Formula & Space group & Functional & Remark & Barrier to splitting adsorbed CH4 in r2SCAN [eV] & Barrier to splitting gaseous CH4 in r2SCAN [eV] & Transition-state energy for splitting CH4 in r2SCAN [eV] \\
\hline
AlGa$_5$Ta$_2$(112) surface & P$\bar{4}$m2 & DFT (r2SCAN) & on (112), next to Ta & 0.73 & 0.58 & 0.58 \\